Within DFT-r2SCAN, LaSnScTiO6 in F-43m, #216 is found to have a unit cell volume of 508.5 Å³ and a number of formula units Z of 4.
Within r2SCAN+U, SrMn2V2O8 in I4_1cd, #110 is found to have a unit cell volume (Z = 8) of 1341 Å³ and a volume per atom of 12.89 Å³.